DFT results

Fr3VOF5 (I4mm) by r2SCAN+U → electron density of states mass 4.2 m_e, effective density of conduction states at 300 K 2.2e+20 per cm³, distance to the next conduction band of its spin 0.02 eV, distance to the conduction bottom of the other spin 0.74 eV, hole density of states mass 21 m_e, effective density of valence states at 300 K 2.5e+21 per cm³
KGa3Cl8 (C2/m) by r2SCAN+rVV10 → electrons per atom (filled shells, K 3p) 6.0, band centre from the valence band top (filled shells, K 3p) -11.91 eV, electrons per atom (filled shells, Ga 4s) 1.2, band centre from the valence band top (filled shells, Ga 4s) -4.54 eV, electrons per atom (filled shells, Ga 4p) 1.2, electrons per atom (filled shells, Cl 3p) 5.4
NiSn$_{6}$Tm$_{2}$ (Cmmm) by r2SCAN → electron phonon coupling lambda 0.31, three lowest branches share of lambda 14 %, superconducting temperature without 4f moments 0.00 K, superconducting temperature anisotropic without 4f moments 0.00 K, Sommerfeld coefficient with phonon enhancement 8.4 mJ/(K² mol of formula units), states of both spins at Fermi level 0.30 per eV per atom
FeGa(10$\bar{1}$1) (R$\bar{3}$m), Fe termination above Fe$_{2}$Ga by r2SCAN → work function 4.1 eV
Te$_{8}$TiZr$_{3}$ (C2/m), neutral vacant tellurium site (VTe) (site 1 of 4), 24-atom cell, from the pure elements by rVV10 → defect formation energy 2.5 eV
In$_{4}$Pd$_{4}$Sc$_{3}$ (Immm) by r2SCAN → interband ε2 (0.5 eV) 72, interband ε2 (0.75 eV) 78, interband ε2 (1 eV) 56, interband ε2 (1.25 eV) 36, interband ε2 (1.5 eV) 23, interband ε2 (2 eV) 15
ZrVAl (Imma), (001) surface, ending in 2 V over Zr by r2SCAN → work function 3.9 eV
GeMg$_{4}$Si (P4/mmm), holes by r2SCAN with spin–orbit coupling (remark: The undoped crystal's own electrons and holes change the coefficient by 10 μV/K or more up to 10¹⁹ per cm³ at 600 K and up to 10²⁰ at 900 K, and the second set's often at heavier doping and lower temperature too. Those values hang on the gap, and on giving electrons and holes the same relaxation time. r2SCAN usually makes a gap too narrow. HSE06 gives these bands a gap of 0.39 eV) → highest power factor over relaxation time (300 K) 19 ×10¹⁰ W/(m K² s), highest power factor over relaxation time (600 K) 52 ×10¹⁰ W/(m K² s), highest power factor over relaxation time (900 K) 92 ×10¹⁰ W/(m K² s)